Calculated properties

Crystal & Symmetry & Theory & E_above_hull [meV per atom] & Atomisation energy per atom [eV atom⁻¹] & DOS at the Fermi level [per eV per atom] & γ_band [mJ/(mol K²)] & Crystallographic density Dx [g/cm3] & Formation energy with SOC [eV atom⁻¹] \\
\hline
Y₂Rh₄PtB₄ & #69 & DFT (r2SCAN) & 54 & 6.26 & 0.35 & 9.0 & 9.14 & -0.766 \\
Y₄InSnO & #63 & DFT (r2SCAN) & 76 & 4.96 & 0.61 & 10.01 & 5.71 & -1.389 \\